Calculated properties

We ran r2SCAN+U shifted to the HSE06 gap on BaMoO3 (space group Cm) and found that its calculated onset above band gap is 0.21 eV, its onset of direct absorption at 10 per μm is 1.50 eV, its direct absorption at 589 nm is 14 per μm and its efficiency of an ideal solar cell 0.5 μm thick by direct absorption is 25.4 %.
We ran r2SCAN shifted to the HSE06 gap on RbCuPdSe5 (space group P21/m, No. 11) and found that its calculated onset above band gap is 0.08 eV, its onset of direct absorption at 10 per μm is 2.05 eV, its direct absorption at 589 nm is 13 per μm and its efficiency of an ideal solar cell 0.5 μm thick by direct absorption is 24.6 %.
We ran r2SCAN+U+rVV10 shifted to the HSE06 gap on KSn2VBr8 (space group P-1) and found that its calculated onset above band gap is 0.05 eV, its onset of direct absorption at 10 per μm is 4.06 eV, its direct absorption at 589 nm is 0.00 per μm and its efficiency of an ideal solar cell 0.5 μm thick by direct absorption is 15.4 %.
When TcIBr3 (space group Cc, No. 9) is calculated with r2SCAN+rVV10 shifted to the HSE06 gap, the calculated onset above band gap is 0.04 eV, the onset of direct absorption at 10 per μm is 1.96 eV, the direct absorption at 589 nm is 15 per μm and the efficiency of an ideal solar cell 0.5 μm thick by direct absorption is 25.3 %.
When Ba2CaSb2 (space group P21/c) is calculated with r2SCAN+rVV10 shifted to the HSE06 gap, the calculated onset above band gap is 0.02 eV, the onset of direct absorption at 10 per μm is 2.21 eV, the direct absorption at 589 nm is 6.9 per μm and the efficiency of an ideal solar cell 0.5 μm thick by direct absorption is 23.7 %.
When Al2SbP (space group I-42d, No. 122) is calculated with r2SCAN+rVV10 shifted to the HSE06 gap, the calculated onset above band gap is 1.04 eV, the onset of direct absorption at 10 per μm is 3.28 eV, the direct absorption at 589 nm is 0.011 per μm and the efficiency of an ideal solar cell 0.5 μm thick by direct absorption is 4.5 %.
When silver tungsten sulfide (space group I-42m, No. 121) is calculated with r2SCAN+rVV10 shifted to the HSE06 gap, the calculated onset above band gap is 0.39 eV, the onset of direct absorption at 10 per μm is 2.55 eV, the direct absorption at 589 nm is 0.00 per μm and the efficiency of an ideal solar cell 0.5 μm thick by direct absorption is 10.2 %.
We ran r2SCAN shifted to the HSE06 gap on Li2PbUSe4 (space group P2/m, No. 10) and found that its calculated onset above band gap is 0.23 eV, its onset of direct absorption at 10 per μm is 2.48 eV, its direct absorption at 589 nm is 1.5 per μm and its efficiency of an ideal solar cell 0.5 μm thick by direct absorption is 19.8 %.
We ran r2SCAN+U shifted to the HSE06 gap on Ra2CoNbO6 (space group I4/mmm, No. 139) and found that its calculated onset above band gap is 0.06 eV, its onset of direct absorption at 10 per μm is 2.83 eV, its direct absorption at 589 nm is 0.00 per μm and its efficiency of an ideal solar cell 0.5 μm thick by direct absorption is 11.7 %.
When LaAgI4 (space group C2/m) is calculated with r2SCAN+rVV10 shifted to the HSE06 gap, the calculated onset above band gap is 0.72 eV, the onset of direct absorption at 10 per μm is 3.66 eV, the direct absorption at 589 nm is 0.00 per μm and the efficiency of an ideal solar cell 0.5 μm thick by direct absorption is 2.6 %.
When Cs2CdCrS4 (space group Fddd, No. 70) is calculated with r2SCAN+rVV10 shifted to the HSE06 gap, the calculated onset above band gap is 0.01 eV, the onset of direct absorption at 10 per μm is 2.52 eV, the direct absorption at 589 nm is 0.00 per μm and the efficiency of an ideal solar cell 0.5 μm thick by direct absorption is 14.5 %.
We ran r2SCAN+rVV10 shifted to the HSE06 gap on AlGeSe3 (space group P-31m, No. 162) and found that its calculated onset above band gap is 0.46 eV, its onset of direct absorption at 10 per μm is 2.82 eV, its direct absorption at 589 nm is 0.00 per μm and its efficiency of an ideal solar cell 0.5 μm thick by direct absorption is 9.2 %.
We ran r2SCAN shifted to the HSE06 gap on K3AgMg2F9 (space group C2/m, No. 12) and found that its calculated onset above band gap is 0.39 eV, its onset of direct absorption at 10 per μm is 3.32 eV, its direct absorption at 589 nm is 0.00 per μm and its efficiency of an ideal solar cell 0.5 μm thick by direct absorption is 3.0 %.
When Tl2Hg3Te4 (space group C2/c) is calculated with r2SCAN+rVV10 shifted to the HSE06 gap, the calculated onset above band gap is 0.31 eV, the onset of direct absorption at 10 per μm is 1.98 eV, the direct absorption at 589 nm is 13 per μm and the efficiency of an ideal solar cell 0.5 μm thick by direct absorption is 26.8 %.
We ran r2SCAN shifted to the HSE06 gap on Sr2Pd3O8 (space group R-3m, No. 166) and found that its calculated onset above band gap is 0.39 eV, its onset of direct absorption at 10 per μm is 3.43 eV, its direct absorption at 589 nm is 0.00 per μm and its efficiency of an ideal solar cell 0.5 μm thick by direct absorption is 8.6 %.
We ran r2SCAN+rVV10 shifted to the HSE06 gap on vanadium disulfide (space group R3m, No. 160) and found that its calculated onset above band gap is 0.25 eV, its onset of direct absorption at 10 per μm is 1.45 eV, its direct absorption at 589 nm is 25 per μm and its efficiency of an ideal solar cell 0.5 μm thick by direct absorption is 19.0 %.
When C7H10N6O8S (space group P-1) is calculated with r2SCAN+rVV10 shifted to the HSE06 gap, the calculated onset above band gap is 0.06 eV, the onset of direct absorption at 10 per μm is 2.95 eV, the direct absorption at 589 nm is 0.00 per μm and the efficiency of an ideal solar cell 0.5 μm thick by direct absorption is 8.7 %.
When TlSnVBr6 (space group P312) is calculated with r2SCAN+U+rVV10 shifted to the HSE06 gap, the calculated onset above band gap is 0.10 eV, the onset of direct absorption at 10 per μm is 1.04 eV, the direct absorption at 589 nm is 1.0 per μm and the efficiency of an ideal solar cell 0.5 μm thick by direct absorption is 19.2 %.
We ran r2SCAN shifted to the HSE06 gap on CuSbOS (space group Pbcm) and found that its calculated onset above band gap is 0.19 eV, its onset of direct absorption at 10 per μm is 2.53 eV, its direct absorption at 589 nm is 5.2 per μm and its efficiency of an ideal solar cell 0.5 μm thick by direct absorption is 25.3 %.
We ran r2SCAN+rVV10 shifted to the HSE06 gap on Zn(NH3)2Se4 (space group P21, No. 4) and found that its calculated onset above band gap is 0.11 eV, its onset of direct absorption at 10 per μm is 2.51 eV, its direct absorption at 589 nm is 3.6 per μm and its efficiency of an ideal solar cell 0.5 μm thick by direct absorption is 21.7 %.
We ran r2SCAN+rVV10 shifted to the HSE06 gap on MgHg2Cd2Te5 (space group I-4m2, No. 119) and found that its calculated onset above band gap is 0.05 eV, its onset of direct absorption at 10 per μm is 1.98 eV, its direct absorption at 589 nm is 13 per μm and its efficiency of an ideal solar cell 0.5 μm thick by direct absorption is 30.3 %.
We ran r2SCAN+rVV10 shifted to the HSE06 gap on SrAg2SiSe3S (space group P1, No. 1) and found that its calculated onset above band gap is 1.36 eV, its onset of direct absorption at 10 per μm is 3.17 eV, its direct absorption at 589 nm is 0.28 per μm and its efficiency of an ideal solar cell 0.5 μm thick by direct absorption is 7.3 %.
When Sr2LaV3O9 (space group C2/m, No. 12) is calculated with r2SCAN+U shifted to the HSE06 gap, the calculated onset above band gap is 0.38 eV, the onset of direct absorption at 10 per μm is 1.74 eV, the direct absorption at 589 nm is 30 per μm and the efficiency of an ideal solar cell 0.5 μm thick by direct absorption is 22.1 %.
We ran r2SCAN+rVV10 shifted to the HSE06 gap on C20H10Cl2N2 (space group C2/c, No. 15) and found that its calculated onset above band gap is 0.05 eV, its onset of direct absorption at 10 per μm is 2.88 eV, its direct absorption at 589 nm is 0.00 per μm and its efficiency of an ideal solar cell 0.5 μm thick by direct absorption is 12.1 %.